Simulation summary

* SnCu₄BaP₂ [#123]: r2SCAN meta-GGA calculated band gap Eg 0.00 eV
* ordered Ba₀.₆Sr₀.₄TiO₃ [#12]: rVV10 calculated band gap Eg 1.76 eV; vs observed: Ba0.6Sr0.4TiO3 (alloy, Pm-3m): optical gap = 3.1 eV (ceramic, UV-vis absorption)
* MoRuScZnBa₄O₁₂ [#59]: HSE06+D3 calculated band gap Eg 2.56 eV
* RbClO₃ [#160]: vdW-DF2 calculated band gap Eg 4.91 eV
* InNb₄SiC₂ [#187], on the lattice of Nb4InGaC2: DFT (PBEsol) calculated band gap Eg 0.00 eV
* Sn₃Li₄O₈ [#166]: HSE06 hybrid DFT calculated band gap Eg 3.99 eV
* MgSn5S6 [C2/m]: HSE06 hybrid DFT calculated band gap Eg 0.69 eV
* CsB₃S₅ [#1], +3% uniaxial strain along [100]: DD-r2SCANH calculated band gap Eg 4.48 eV